Crystal	Symmetry	System	Functional	Remark	Result
CaBa2Po3	P-3m1	-	HSE	-	calculated least direct gap 2.44 eV; calculated band gap with spin-orbit coupling 1.15 eV; calculated least direct gap with spin-orbit coupling 1.66 eV
C14H19NO5	P-1	-	r²SCAN+rVV10	-	volume 8.8 Å³/atom
amorphous InGaZnO4	-	P on Ga's site, mean over sites	HSE	this method failed its lab check; a learned potential made the glass; only 3 of 6 sites gave a value; often metastable; the carrier often lies away from the defect	transition level above valence band (+2/0) 3.03 eV; transition level below conduction band (+2/0) -0.28 eV
AuSCl3	C2/c	-	r²SCAN+rVV10	-	electrons per atom (filled shells, Au 5d) 9.3; band centre from the valence band top (filled shells, Au 5d) -3.09 eV; electrons per atom (filled shells, S 3p) 3.8; band centre from the valence band top (filled shells, S 3p) -3.43 eV; electrons per atom (filled shells, Cl 3p) 5.3; band centre from the valence band top (filled shells, Cl 3p) -2.86 eV
Nb2Bi4CaO11Te	Pmc21	-	r²SCANh	-	calculated least direct gap 2.08 eV; density 7.88 g/cm³; energy above competing phases -12 meV/atom
ZnCd3Se4	P-43m	Zn monovacancy (V_Zn)	HSE	further charges may be stable	transition level above valence band (+2/0) 0.52 eV; transition level below conduction band (+2/0) 1.18 eV; transition level above valence band (0/-2) 0.68 eV; transition level below conduction band (0/-2) 1.02 eV
WGa8	I4/mmm	-	HSE	-	formation energy 0.19 eV/atom
Fe4CaBaO8	P-31m	-	HSE	-	calculated band gap 4.74 eV